Simulation summary

Calculations on hexagonal SSn3Zr5 (P63/mcm, no. 193) with DFT (r2SCAN) yield a strain at ultimate tensile strength (UTS) of 24 % and a c-axis ideal tensile strength σ_ideal of 16.9 GPa.
With DFT (r2SCAN), we obtain for tetragonal B3Mn5 (I4/mcm, no. 140) a strain at ultimate tensile strength (UTS) of 20 % and a c-axis ideal tensile strength σ_ideal of 29.69 GPa.